Within HISS, AlMnNb [P6$_{3}$/mmc, No. 194] is found to have a near-Fermi-level density of states (DOS, window half-width ≈ 0.2 eV) of 0.397 states/eV per atom, a DOS spin polarization near E$_{F}$ of 7.28 % and a maximum local spin moment of 3.910 μ_B.
CaCu5-type Co$_{5}$Y (double counting: fixed, kelvin: 600) was studied in r²SCAN+DMFT at 600 K with a fixed double counting, where its minimum of the magnetic-ion character at the VBM and at the CBM (DMFT, 0 if gapless or if the gap is set by a wide band) equals 0.00 %.
CeRhAs [Pnma] was studied in OFR2, where its net magnetization equals 0.00 Bohr magnetons per atom.
N$_\text{O}$ in calcium metagermanate wollastonite [P$\bar{1}$, No. 2] was studied in the study of a defect (r²SCAN, against HSE06's band edges), where its E$_{f}$(defect) at E$_{F}$ = (E$_{V}$ + E$_{C}$)/2 for the most favorable chemical potentials equals 2.90 eV.
Within HSE06 hybrid DFT, Cd$_{3}$Rb$_{2}$Cl$_{8}$ [C2/m, No. 12] is found to have a calculated smallest direct band-gap energy E$_{g}$,dir of 5.13 eV and a calculated electronic band gap E$_{g}$ with SOC included of 5.04 eV.
CaMg4Pd [Pmma] was studied in r2SCAN meta-GGA, where its interband imaginary permittivity ε″ at 0.5 eV equals 114, its interband imaginary permittivity ε″ at 0.75 eV equals 54, its interband imaginary permittivity ε″ at 1 eV equals 27, its interband imaginary permittivity ε″ at 1.25 eV equals 15, its interband imaginary permittivity ε″ at 1.5 eV equals 12 and its interband imaginary permittivity ε″ at 2 eV equals 12.
Mg3Cu4Ge2 [P-62m] was studied in r2SCAN meta-GGA, where its real dielectric function ε$_{1}$(633 nm) equals -11 and its imaginary part of the dielectric function at 633 nm equals 24.
Within r²SCAN shifted to the HSE06 gap, RbAg3S2 [C2/m] is found to have a calculated absorption edge offset above E$_{g}$ of 0.12 eV, a direct optical absorption onset E$_{onset}$ at 10 μm⁻¹ of 2.54 eV, a direct absorption coefficient at 589 nm of 7.7 per μm and a limiting efficiency of a 0.5-micrometre-thick solar cell based on the direct absorption spectrum of 28.6 %.
a (001)-oriented GdO$_{2}$ surface [C2/m, No. 12] (outermost layer O, subsurface Gd) was studied in r2SCAN meta-GGA, where its displacement of surface oxygen atoms away from the middle of the slab equals -0.01 Å.
Within PBEsol+D3(BJ), ZnHg$_{2}$MgS$_{4}$ [R3m, No. 160] is found to have a V/N of 22.7 Å3/atom.
InLaPo [P4/nmm, No. 129] was studied in DFT (PBEsol), where its V/N equals 31.6 Å3/atom.
Zn2Ga2Al3 [C2/m] was studied in r2SCAN meta-GGA, where its electric field gradient (EFG) V$_{zz}$ at zinc nuclei equals -0.74 ×10²¹ V/m², its Zn quadrupolar asymmetry parameter η$_{Q}$ equals 0.64, its magnitude of the Zn quadrupole coupling constant equals 2.20 MHz, its highest NQR transition frequency for Zn equals 0.617 MHz, its electric field gradient (EFG) V$_{zz}$ at gallium nuclei equals -3.01 ×10²¹ V/m² and its Ga quadrupolar asymmetry parameter η$_{Q}$ equals 0.03.
FeCu$_{2}$AsO$_{6}$ [P1, No. 1] (absolute temperature 600 K) was studied in r²SCAN+U, where its median mean free path of heat carriers equals 11 nm, its median speed of heat-carrying phonons equals 3.4 km/s and its median lifetime of the phonons responsible for heat conduction equals 2.9 ps.
Zr$_{2}$N$_{2}$S [P6$_{3}$/mmc, No. 194] was studied in r2SCAN meta-GGA, where its hole Fröhlich polaron binding energy equals 49 meV and its electron Fröhlich polaron binding energy equals 46 meV.
Within DFT-LDA, Ag$_{3}$Ta [P$\bar{6}$m2, No. 187] (remark: doubtful: it includes the strain energy of another functional's geometry) is found to have a formation energy per atom of 0.17 eV/atom.
Within HSE06 + SOC, Bi$_{2}$Ni$_{2}$HfMg [I$\bar{4}$2d, No. 122] is found to have an intrinsic thermopower at 300 K of 118 μV K⁻¹, an intrinsic thermopower at 600 K of 43 μV K⁻¹ and an intrinsic thermopower at 900 K of 23 μV K⁻¹.